First-principles data

formula, space group, measured, method, remark, result
glassy Si0.65Al0.3Y0.05O0.644N0.787, -, -, r2SCAN+rVV10, a learned potential made the glass, ρ 3.02 g/cm3
YCo2CmO6, Pmc21, -, r2SCAN+U, -, mass density 8.59 g/cm3; net magnetisation 0.00 μB per formula unit; SOC-corrected formation energy -2.498 eV/atom
intermetallic Ba2Mg4Zn3In, P-4m2, -, r2SCAN meta-GGA, -, mass density 4.16 g/cm3
Ga7BN8, Cm, -, r2SCAN meta-GGA, -, mass density 5.98 g/cm3; energy relative to competing phases 136 meV per atom; cohesive energy per atom 4.63 eV/atom
FeNb4C2S4, P2/m, -, r2SCAN meta-GGA, -, mass density 5.84 g/cm3
ScRh3O6 (scandium rhodium oxide), P-3m1, -, r2SCAN meta-GGA, -, mass density 5.79 g/cm3; energy relative to competing phases 232 meV per atom; cohesive energy per atom 5.14 eV/atom; Fermi-level density of states 0.48 per eV per atom
TaSi2, Cmcm, "TaSi2 (C40, P6222): density 9140 kg/m³", r2SCAN meta-GGA, -, mass density 8.801 g/cm3; mean NN distance 2.514 Å; a-axis lattice constant 3.535 Å; b-axis length 14.22 Å; lattice parameter c 3.560 Å; mean distance d_avg of the 10 nearest atoms from the Ta site 2.706 Å
InB4P4Sb, R3m, -, r2SCAN meta-GGA, -, mass density 4.313 g/cm3; mean NN distance 2.098 Å; a-axis lattice constant 3.245 Å; lattice parameter c 51.14 Å; mean distance d_avg of the 4 nearest atoms from the B site 2.018 Å
amorphous Al69Y31 oxide, -, -, r2SCAN+rVV10, a learned potential made the glass, ρ 3.843 g/cm3; Young's modulus E 118.338 GPa; ⟨CN_cation⟩ 5.029; average bond length 2.001 Å; energy of formation -3.422 eV/atom
α-CuGaO2, -, density 6.034 g/cm³ (X-ray), r2SCAN meta-GGA, -, mass density 6.30 g/cm3; energy relative to competing phases -12 meV per atom; cohesive energy per atom 4.61 eV/atom
glassy Ge25Se75, -, -, r2SCAN+rVV10, a learned potential made the glass, ρ 4.18 g/cm3
LaPtGe (lanthanum platinum germanide), P63/mmc, -, r2SCAN meta-GGA, -, mass density 9.787 g/cm3; mean NN distance 2.761 Å; a-axis lattice constant 4.332 Å; lattice parameter c 8.490 Å; mean distance d_avg of the 3 nearest atoms from the Pt site 2.501 Å
As8S3, R32, -, r2SCAN meta-GGA, -, mass density 3.30 g/cm3; cohesive energy per atom 2.96 eV/atom
intermetallic La4CoSn, C2/m, -, r2SCAN meta-GGA, -, mass density 6.76 g/cm3
chalcopyrite BeSiAs2, I-42d, -, r2SCAN meta-GGA, -, mass density 4.09 g/cm3; energy relative to competing phases -116 meV per atom; cohesive energy per atom 3.84 eV/atom
1T-TiSe2, -, density 5.26 g/cm³ (hexagonal), r2SCAN+D4, -, mass density 5.10 g/cm3; energy relative to competing phases -42 meV per atom; Fermi-level density of states 0.16 per eV per atom